Computed values

With r2SCAN+D3, we obtain for Ge–Te–S glass (23 at.% Ge, 9.2 at.% Te and 67.8 at.% S) (remark: a learned potential made the glass) a formation energy per atom of -0.168 eV per atom.